First-principles data

AgK₂OI (P4/mmm), constrained to the K₂NaOI lattice
functional: HSE06
computed Eg: 1.91 eV

NbWMoTe6 (P3m1)
functional: HSEsol+SOC
computed Eg: 0.00 eV